Computed values

* Cu<sub>2</sub>TlSe<sub>2</sub> (#139): PET-MAD-S 1.6 (machine-learned potential) volume of the conventional unit cell 212.3 Å³, number of atoms in the cell 10
* In<sub>2</sub>AlAs<sub>3</sub> (#31): r2SCAN+rVV10 volume of the conventional unit cell 313.9 Å³, number of atoms in the cell 12
* Ca<sub>5</sub>Bi<sub>2</sub>O<sub>5</sub> (#123): rev-vdW-DF2 volume of the conventional unit cell (12 atoms) 210.4 Å³
* Sc2CaSnO6 (R3): DFT (PBEsol) volume of the conventional unit cell (hexagonal axes, 30 atoms) 369.6 Å³
* In<sub>2</sub>GaBAs<sub>4</sub> (#82): rev-vdW-DF2 volume of the conventional unit cell 374.0 Å³, number of atoms in the cell 16
* Ca<sub>3</sub>Pt<sub>2</sub>Zn<sub>9</sub> (#71): DFT (r2SCAN) volume of the conventional unit cell (Z = 2) 500.6 Å³
* MgZnO2 (P4/mmm): DFT (PBEsol) volume of the conventional unit cell 38.21 Å³, number of formula units Z 1
* RbLiNd<sub>2</sub>Mo<sub>4</sub>O<sub>16</sub> (#15): DFT (r2SCAN) volume of the conventional unit cell (96 atoms) 1356 Å³